Calculated properties

CdPb4Te5 (I4/mmm, tetragonal); HSE06; cell volume V (Z = 2): 668.2 Å³
Zn3GaN4 (P-43m, cubic); PBEsol; cell volume V (8 atoms): 92.02 Å³; volume per atom: 11.50 Å³
Mn2Fe5PtB4 (Pm); LDA; cell volume V: 105.3 Å³; number of atoms in the cell: 12
SnCdO2 (P4mm); LDA; cell volume V (4 atoms): 64.92 Å³; volume per atom: 16.23 Å³
La8P4S3 (C2/m, monoclinic); HSE06; cell volume V (Z = 2): 841.4 Å³; volume per atom: 28.05 Å³
cesium telluride (Pnma, orthorhombic); PBEsol; cell volume V (Z = 4): 605.1 Å³; volume per atom: 50.43 Å³
Tm7Ni4InGe12 (P4/m, tetragonal); PBE; cell volume V: 445.2 Å³; number of formula units Z: 1; volume per atom: 18.55 Å³
Ag (R-3m); EAM (force field); cell volume V (hexagonal axes): 154.6 Å³; number of atoms in the cell: 9; volume per atom: 17.18 Å³
RhCoCuAl3 (Amm2); PET-OMat-S (machine-learned potential); cell volume V: 154.4 Å³; number of atoms in the cell: 12
ordered Mg0.5Cd0.5Te (P3m1, trigonal); r2SCAN+rVV10; cell volume V (4 atoms): 123.4 Å³
Cu2TiO4 (P-1, triclinic); r²SCAN; cell volume V (28 atoms): 294.0 Å³
NaB6C (Amm2, orthorhombic); HSE12s; cell volume V: 253.8 Å³; number of atoms in the cell: 32